TiNiCo4 (F-43m) by PBEsol+SOC -> net magnetization 0.90 μ_B/atom
Ag2MgSbSe4 (I-4) by r²SCAN+rVV10 -> net magnetization 0.07 μ_B/atom
UO2Br (Cmcm), +0.8% uniaxial strain along [100] by vdW-DF2 -> net magnetization 0.25 μ_B/atom
V4Mn3Ni (Pmmm) by r2SCAN meta-GGA -> net magnetization 0.15 μ_B/atom
Sr2CrRuO6 (Cmc2_1) by r2SCAN meta-GGA -> net magnetization 0.00 μ_B/atom
ScTi2InC (P4/mmm) by r2SCAN meta-GGA -> net magnetization 0.00 μ_B/atom
Ba8RhAu2Zn (P2/m) by r2SCAN meta-GGA -> net magnetization 0.00 μ_B/atom
Ca4PdO6 (R-3c) by r2SCAN meta-GGA -> net magnetization 0.00 μ_B/atom